TaW2Pd (P4/nmm, #129)
functional: r²SCAN, quasi-harmonic to first order
r²SCAN linear thermal expansion coefficient α_c at 300 K: 8.6 ×10⁻⁶ K⁻¹